{"compound": "BaGe2 (barium digermanide)", "space_group": "No. 62", "system": "(100) slab, top layer Ba, then Ge, from the bulk band edges", "method": "r²SCAN", "surface electron affinity [eV]": 2.51}
{"compound": "Cu2HgS3SeSi", "space_group": "No. 8", "system": "(110) slab, top layer half a layer of Hg, then Se, from the bulk band edges", "method": "r²SCAN", "surface electron affinity [eV]": 4.33}
{"compound": "hexagonal plutonium trihydride", "space_group": "No. 194", "system": "(0001) slab, top layer H, then PuH, from the bulk band edges", "method": "HSE", "surface electron affinity [eV]": 4.12}
{"compound": "AgAsBaS3", "space_group": "No. 12", "system": "(11-1) slab, top layer half a layer of S, then As, from the bulk band edges", "method": "HSE", "surface electron affinity [eV]": 4.28}
{"compound": "GeNa3Te3", "space_group": "No. 14", "system": "(010) slab, top layer Na, then Te, from the bulk band edges", "method": "r²SCAN+rVV10", "surface electron affinity [eV]": 2.68}
{"compound": "BaH8Mg2Os", "space_group": "No. 131", "system": "(102) slab, top layer half a layer of H, then Ba, from the bulk band edges", "method": "HSE", "surface electron affinity [eV]": 1.76}
{"compound": "scheelite-type hafnium silicate", "system": "(110) slab, top layer 2 O, then HfSi, from the bulk band edges", "method": "r²SCAN", "surface electron affinity [eV]": 2.42}
{"compound": "thiospinel CoRh2S4", "system": "(110) slab, top layer CoRhS2, then S, from the bulk band edges", "method": "r²SCAN", "surface electron affinity [eV]": 5.18}
{"compound": "In3Ru", "space_group": "No. 136", "system": "(001) slab, top layer RuIn, then In, from the bulk band edges", "method": "r²SCAN", "surface electron affinity [eV]": 4.07}
{"compound": "CaMg3(CO3)4", "space_group": "R32", "system": "(10-11) surface, ending in O over O and Mg, from the bulk band edges", "method": "HSE", "surface electron affinity [eV]": 1.07}
{"compound": "AgSTl", "space_group": "No. 62", "system": "(100) slab, top layer half a layer of Tl, then S, from the bulk band edges", "method": "r²SCAN", "surface electron affinity [eV]": 3.23}
{"compound": "Cs2MoOF5", "system": "(100) film, about 10 Å thick ({110} on the underlying cubic axes)", "method": "HSE12", "electron affinity [eV]": 2.94}